First-principles data

With r2SCAN meta-GGA, we obtain for orthorhombic Nb3O7F [Cmm2, no. 35] a net moment of 0.00 μB per atom. With r2SCAN meta-GGA, we obtain for monoclinic AgHgAuS2 [P21, no. 4] a density of 8.61 g/cm³ and a cohesive energy of 2.68 eV/atom. With DFT (PBEsol), we obtain for Ge(111) with an overlayer of F a grafting energy of -0.130 eV per site. Calculations on CsCl-type ZrRu with DFT (PBE) yield a bulk modulus of 186 GPa.